Calculated properties

compound & space group & method & remark & result \\
\hline
SrCu3Zr4O12 & Im-3 & r2SCAN & - & elastic constant C11 360 GPa; elastic constant C12 122 GPa; elastic constant C44 82.4 GPa \\
Mn₂P₄O₁₃ & P2₁/c, no. 14 & r2SCAN+U & - & elastic constant C44 38.8 GPa; elastic constant C55 42.3 GPa; elastic constant C66 51.4 GPa; elastic constant C15 18.9 GPa; elastic constant C25 0.8 GPa; elastic constant C35 21.0 GPa \\
CH₃CoNa₃O₇P₂ & P2₁/m, no. 11 & r2SCAN+rVV10 & - & elastic constant C46 0.1 GPa \\
Sr3Ir2As4 & C2/m & r2SCAN & - & elastic constant C44 17.7 GPa; elastic constant C55 33.4 GPa; elastic constant C66 41.1 GPa; elastic constant C15 19.1 GPa; elastic constant C25 10.8 GPa; elastic constant C35 0.3 GPa \\
PtAuSb₄ & P2₁/c, no. 14 & r2SCAN & - & elastic constant C46 -0.8 GPa \\
Y₂AuIn₈ & P4/mmm, no. 123 & r2SCAN & - & elastic constant C11 96.8 GPa; elastic constant C12 34.9 GPa; elastic constant C13 51.6 GPa; elastic constant C33 91.3 GPa; elastic constant C44 17.9 GPa; elastic constant C66 23.1 GPa \\
ZrTi₄N₆ & Cmcm, no. 63 & r2SCAN & - & elastic constant C11 601 GPa; elastic constant C12 137 GPa; elastic constant C13 145 GPa; elastic constant C22 500 GPa; elastic constant C23 156 GPa; elastic constant C33 406 GPa \\
Ti₂Nb₂Mo₃ & C2/m, no. 12 & r2SCAN & - & elastic constant C46 -23.6 GPa \\
SrCaNi₄Sn₂ & P6̄m2, no. 187 & r2SCAN & - & elastic constant C11 175 GPa; elastic constant C12 80.1 GPa; elastic constant C13 19.1 GPa; elastic constant C33 90.6 GPa; elastic constant C44 16.6 GPa \\
LaIn₈ & I4/mmm, no. 139 & r2SCAN & elastically unstable & elastic constant C11 70.0 GPa; elastic constant C12 30.4 GPa; elastic constant C13 44.1 GPa; elastic constant C33 51.5 GPa; elastic constant C44 9.9 GPa; elastic constant C66 -5.2 GPa \\
Ga2TaNb2S6 & R32 & r2SCAN+rVV10 & - & elastic constant C11 163 GPa; elastic constant C12 41.4 GPa; elastic constant C13 7.0 GPa; elastic constant C33 32.0 GPa; elastic constant C44 12.6 GPa; elastic constant C14 -0.1 GPa \\
SrAu2GeSe4 & I222 & r2SCAN+rVV10 and r2SCAN & - & elastic constant C11 80.6 GPa; elastic constant C12 18.2 GPa; elastic constant C13 33.0 GPa; elastic constant C22 48.2 GPa; elastic constant C23 24.2 GPa; elastic constant C33 34.0 GPa \\
formic acid (CH2O2) & Pna21 & r2SCAN+rVV10 & - & elastic constant C44 14.1 GPa; elastic constant C55 6.0 GPa; elastic constant C66 3.7 GPa \\
ScCu₂Ge₂ & I4/mmm, no. 139 & r2SCAN & - & elastic constant C11 175 GPa; elastic constant C12 73.6 GPa; elastic constant C13 83.0 GPa; elastic constant C33 211 GPa; elastic constant C44 63.6 GPa; elastic constant C66 43.5 GPa \\
HgZnSe₂ & Pmn2₁, no. 31 & r2SCAN+rVV10 and r2SCAN & - & elastic constant C44 27.7 GPa; elastic constant C55 28.7 GPa; elastic constant C66 10.6 GPa \\
NiRh₃Zn₄ & P4/mmm, no. 123 & r2SCAN & - & elastic constant C11 250 GPa; elastic constant C12 159 GPa; elastic constant C13 155 GPa; elastic constant C33 263 GPa; elastic constant C44 111 GPa; elastic constant C66 117 GPa \\